| compound | symmetry | case | method | remark | result |
|---|---|---|---|---|---|
| SrZnF4 | I41/a | interstitial H | DD-RSH-CAM | - | (-1/+1) thermodynamic transition level above the valence band edge 8.62 eV; (-1/+1) thermodynamic transition level below the conduction band edge 3.23 eV |
| rhombohedral InAlSb₂ | R3m | V_Al center | r²SCAN+rVV10 with HSE06 band edges | - | acceptor ionization energy (-1/0) 0.03 eV; (-1/0) thermodynamic transition level below the conduction band edge 1.13 eV; (-3/-1) thermodynamic transition level above the valence band edge 0.63 eV; (-3/-1) thermodynamic transition level below the conduction band edge 0.53 eV |
| wurtzite BeO | P63mc | interstitial H | PBE0 | - | (-1/+1) thermodynamic transition level above the valence band edge 5.89 eV |
| orthorhombic TiSn₃O₈ | Immm | Hᵢ center | DD-RSH-CAM | further charges may be stable | (0/+1) thermodynamic transition level above the valence band edge 3.67 eV; donor ionization energy (0/+1) 1.24 eV |
| rhombohedral BaSrO₂ | R-3m | Hᵢ center | r²SCAN with HSE06 band edges | - | (-1/+1) thermodynamic transition level above the valence band edge 3.14 eV; (-1/+1) thermodynamic transition level below the conduction band edge 0.86 eV |
| orthorhombic SrThBr₆ | Pmma | V_Br center, 2f position, fractional coordinates 0.25, 0.5, 0.05 | DD-RSH-CAM | further charges may be stable | (0/+1) thermodynamic transition level above the valence band edge 4.32 eV; donor ionization energy (0/+1) 0.52 eV |
| ilmenite-type ZnSnO3 | R-3 | O vacancy | DD-RSH-CAM | further charges may be stable | (+1/+2) thermodynamic transition level above the valence band edge 3.58 eV; (+1/+2) thermodynamic transition level below the conduction band edge 1.06 eV; (0/+1) thermodynamic transition level above the valence band edge 3.58 eV; donor ionization energy (0/+1) 1.05 eV |
| orthorhombic CsTmZnSe₃ | Cmcm | V_Se center, 8f lattice site located at 0, 0.38, 0.56 | DD-RSH-CAM | further charges may be stable; 4f levels left out | (+1/+2) thermodynamic transition level above the valence band edge 1.65 eV; (+1/+2) thermodynamic transition level below the conduction band edge 2.01 eV; (0/+1) thermodynamic transition level above the valence band edge 1.82 eV; donor ionization energy (0/+1) 1.84 eV |
| alpha-SnO | P4/nmm | (Y_Sn + Y_Sn) complex | r²SCAN | - | (0/+2) thermodynamic transition level above the valence band edge 0.16 eV |
| hexagonal InGaO3 | P63/mmc | Ga vacancy | r²SCAN with HSE06 band edges | - | (+2/+3) thermodynamic transition level above the valence band edge 0.76 eV; (+2/+3) thermodynamic transition level below the conduction band edge 2.52 eV; (+1/+2) thermodynamic transition level above the valence band edge 0.78 eV; (+1/+2) thermodynamic transition level below the conduction band edge 2.50 eV; (0/+1) thermodynamic transition level above the valence band edge 1.60 eV; donor ionization energy (0/+1) 1.68 eV |
| tetragonal Ba₂MgSi₂O₇ | - | F_O center, Wyck. 4e, frac. coords [0.36, 0.86, 0.75] | HSE06 | - | (-1/+1) thermodynamic transition level above the valence band edge 4.85 eV; (-1/+1) thermodynamic transition level below the conduction band edge 1.42 eV |
| tetragonal MgCdZn₂Se₄ | I-42m | N_Se center | DD-RSH-CAM | further charges may be stable | (0/+1) thermodynamic transition level above the valence band edge 0.27 eV; donor ionization energy (0/+1) 2.82 eV; acceptor ionization energy (-1/0) 0.64 eV; (-1/0) thermodynamic transition level below the conduction band edge 2.45 eV |
| SrSi7P10 | P1 | interstitial Si | HSE06 | further charges may be stable | (+1/+2) thermodynamic transition level above the valence band edge 1.28 eV; (+1/+2) thermodynamic transition level below the conduction band edge 0.08 eV; (0/+1) thermodynamic transition level above the valence band edge 1.34 eV; donor ionization energy (0/+1) 0.02 eV |
| monoclinic CaAgScS₃ | P2₁/m | Zr_Sc center | HSE06 | - | (0/+1) thermodynamic transition level above the valence band edge 1.53 eV; donor ionization energy (0/+1) 0.03 eV |
| monoclinic HfO₂ | - | (S_O + W_Hf) complex | r²SCAN | S_O–W_Hf(+6) may not be converged; the host may rearrange around S_O–W_Hf(+6); a level of S_O–W_Hf may be missing | (+4/+6) thermodynamic transition level above the valence band edge 0.34 eV |
| AgBi2Se3Cl | P21/m | N on Se's site, site 2e at 0.05 0.25 0.15 | DD-RSH-CAM | - | acceptor ionization energy (-1/0) 0.00 eV; (-1/0) thermodynamic transition level below the conduction band edge 1.17 eV |
| monoclinic MgCdO₂ | Cm | V_O center, 2a site at (0.31, 0, 0.46) | DD-RSH-CAM | further charges may be stable | (0/+2) thermodynamic transition level above the valence band edge 2.36 eV; (0/+2) thermodynamic transition level below the conduction band edge 1.38 eV |
| PbTeO3 | P41 | interstitial Pb | r²SCAN with HSE06 band edges | further charges may be stable | (-2/-1) thermodynamic transition level above the valence band edge 3.40 eV; (-2/-1) thermodynamic transition level below the conduction band edge 0.42 eV |
| orthorhombic CsTbZnSe₃ | Cmcm | Ba_Cs center | r²SCAN+rVV10 with HSE06 band edges | 4f levels left out | (-1/+1) thermodynamic transition level above the valence band edge 2.65 eV; (-1/+1) thermodynamic transition level below the conduction band edge 0.34 eV |
| rhombohedral AgTaO₃ | R-3c | Ti_Ta center | r²SCAN with HSE06 band edges | further charges may be stable | (-2/-1) thermodynamic transition level above the valence band edge 3.28 eV; (-2/-1) thermodynamic transition level below the conduction band edge 0.10 eV |
| trigonal AgScS₂ | P-3m1 | Mn_Sc center | r²SCAN with HSE06 band edges | - | (0/+1) thermodynamic transition level above the valence band edge 0.47 eV; donor ionization energy (0/+1) 1.46 eV |
| InGaZnO$_4$ glass | - | palladium dopant on an indium site (Pd$_\text{In}$), average over sites | HSE06 | this method failed its lab check; a learned potential made the glass | (0/+1) thermodynamic transition level above the valence band edge 0.96 eV; donor ionization energy (0/+1) 1.73 eV; acceptor ionization energy (-1/0) 1.75 eV; (-1/0) thermodynamic transition level below the conduction band edge 0.94 eV |
| Cs3IO5 | Cmcm | Cl on O's site, site 8g at 0.19 0.75 0.25 | DD-RSH-CAM | - | (0/+1) thermodynamic transition level above the valence band edge 3.22 eV; donor ionization energy (0/+1) 3.35 eV; acceptor ionization energy (-1/0) 4.26 eV; (-1/0) thermodynamic transition level below the conduction band edge 2.31 eV |
| orthorhombic Cu₂SiS₃ | Cmc2₁ | Hᵢ center | r²SCAN with HSE06 band edges | - | (-1/+1) thermodynamic transition level above the valence band edge 0.93 eV; (-1/+1) thermodynamic transition level below the conduction band edge 1.46 eV |